Compound	Space group	System	Theory	Remark	Result	measured
orthorhombic Be2S3Zn	Fdd2	-	r²SCAN	signs depend on the cell's orientation	electrons' part of the Pockels coefficient (r13) 0.71 pm/V; electrons' part of the Pockels coefficient (r23) -0.71 pm/V; electrons' part of the Pockels coefficient (r42) -0.72 pm/V; electrons' part of the Pockels coefficient (r51) 0.72 pm/V; electrons' part of the Pockels coefficient (r33) 0.00 pm/V	-
δ-NW	P-6m2	+2% biaxial strain in the (10-10) plane, other dimensions held	r2SCAN+SOC	-	calculated band gap 0.00 eV	-
orthorhombic C2InY3(130) surface	Cmcm	-	r²SCAN	-	work function 3.23 eV	-
K2S3	Cmc21	-	Slack's formula on r2SCAN's elastic constants	-	lattice thermal conductivity at 300 K by Slack's formula 1.46 W/(m K)	-
cubic Nb3Rh	Fm-3m	-	HISS	-	density of states within about 0.2 eV of the Fermi level 0.439 states/eV per atom; mean Fermi velocity 4.127 10⁵ m/s	-
monoclinic CGe7	Cm	-	GGA-PBEsol	-	lowest optical phonon at the zone centre (negative if imaginary) 61.61 cm⁻¹	-
cubic CuNbPtZn	F-43m	-	r²SCAN	-	states at the Fermi level per eV per atom of its element (Nb 4d) 0.52; states at the Fermi level per eV per atom of its element (Pt 5d) 0.079; states at the Fermi level per eV per atom of its element (Cu 3d) 0.13; states at the Fermi level per eV per atom of its element (Zn 3d) 0.003	-
monoclinic Ga2IrNi3	P2/m	-	r²SCAN	-	volume 12.2 Å³ per atom	-
tetragonal PtS	-	-	MS2	-	formation energy -0.31 eV per atom	formation enthalpy = -81.6 kJ/mol, or -0.423 eV/atom (cooperite)
orthorhombic LiN3Si2	Cmc21	antisite lithium on the silicon sublattice	r2SCAN with HSE06 band edges	-	unpaired electrons (charge -2) 1; unpaired electrons (charge -3) 0.00	-
SbNOF6	P1	-	HSE06	-	calculated band gap 5.24 eV	-
tetragonal Al4AuLa2Pt3	P-4m2	-	r²SCAN	-	width of hyperbolic range 0.00 eV; mean interband ε2 from 800 to 2500 nm 38	-
cubic Hf6N8Sc	Fm-3m	-	r²SCAN	-	states at Fermi level with spin-orbit coupling 0.12 per eV per atom; cohesive energy with spin-orbit coupling 7.15 eV/atom	-
monoclinic Co5Rh2	C2/c	-	r²SCAN	-	net magnetic moment 1.60 μB per atom	-
monoclinic Al3GaN4	Cm	vacancy on the nitrogen sublattice, site 2a at 0.44 0 0.76	HSE06	-	transition level above valence band (0/-1) 4.21 eV; transition level below conduction band (0/-1) 0.68 eV	-
CaCdO2	R-3m	(10-14) surface	the study of adsorption in HSE06 (starting from r2SCAN's structures)	at this coverage	adsorption energy of H by HSE06 0.47 eV	-
monoclinic AgCs4Li3Te8Ti2	C2	-1% biaxial strain in the (001) plane	HSE06	-	calculated smallest direct gap 2.280 eV	-
Ca3Ga4O9	Cmm2	at 600 K	r²SCAN	-	lattice thermal conductivity 1.5 W/(m K); isotopically pure lattice thermal conductivity 1.5 W/(m K); lattice thermal conductivity in 100 nm grains 1.4 W/(m K); lattice thermal diffusivity 0.51 mm²/s; isochoric heat capacity 2.89 MJ/(m³ K); heat capacity weighted anharmonic linewidth percent of frequency 6.9	-
orthorhombic Ga2GeLi2O8Ti	P2221	interstitial hydrogen atom	the study of a defect (r2SCAN, against HSE06's band edges, with one trapped carrier's self-interaction removed)	-	defect's formation energy in mid-gap, under the growth that favours it 0.25 eV	-
monoclinic CuLa4OP4	P2/m	-	r2SCAN+rVV10	-	formation energy -1.75 eV per atom	-
NdCoAl4	Pmma	-	r²SCAN	-	density 4.91 g/cm³; energy above competing phases -2 meV/atom; states at Fermi level 0.25 per eV per atom	-
orthorhombic K5P3Si	Pnma	-	r2SCAN+rVV10	-	mean Bader charge (K) 0.75 e; mean Bader charge (Si) 1.70 e; mean Bader charge (P) -1.82 e	-
Co4RhPd	F-43m	-	r²SCAN	-	reflectance (450 nm) 58 %; reflectance (550 nm) 58 %; reflectance (633 nm) 59 %; reflectance (650 nm) 59 %	-
Ba2Sr2Bi2O	I4/mmm	-	r2SCAN+rVV10	-	calculated band gap 0.76 eV	-
monoclinic AsClF6Hg	C2	-	r²SCAN	-	field gradient Vzz (As) 1.60 ×10²¹ V/m²; field gradient's asymmetry (As) 0.06; quadrupole coupling size (As) 12.0 MHz; highest NQR line (As) 6.02 MHz; field gradient Vzz (Cl) 25.1 ×10²¹ V/m²; field gradient's asymmetry (Cl) 0.59	-
A15 V3Ga	Pm-3n	-	MACE-MPA-0 (machine-learned potential)	-	volume 13.7 Å³ per atom	-
triclinic C4H6Ag2F6O7S2	P-1	-	HSE06	-	calculated least direct gap 4.89 eV; calculated band gap with spin-orbit coupling 4.73 eV	-
FeB-type PtY	Pnma	-	r²SCAN	-	rms displacement along one axis at 0 K (Y) 0.039 Å; rms displacement along one axis at 0 K (Pt) 0.034 Å	-
ZrPtGe	Pnma	(001) surface, 11.5 Å film	GGA-PBEsol	-	work function 4.06 eV	-
triclinic C22H19CuN3O5S	P1	-	r2SCAN+rVV10	-	mean Bader basin volume (N) 12.9 Å³; mean Bader basin volume (H) 6.1 Å³; mean Bader basin volume (Cu) 11.5 Å³; mean Bader basin volume (C) 10.0 Å³; mean Bader basin volume (O) 17.1 Å³; mean Bader basin volume (S) 5.3 Å³	-
PrCoAl4	Pmma	holes	HSE06	-	Seebeck coefficient at 300 K (doping 1e+18 per cm³) -14 μV/K; Seebeck coefficient at 300 K (doping 1e+19 per cm³) -13 μV/K; Seebeck coefficient at 300 K (doping 1e+20 per cm³) -11 μV/K; Seebeck coefficient at 300 K (doping 1e+21 per cm³) 15 μV/K	-
orthorhombic Nb2Pd3Se8	Pbam	at 300 K	r²SCAN	-	median speed (heat carriers along the worst direction) 1.2 km/s; median lifetime (heat carriers along the worst direction) 75 ps	-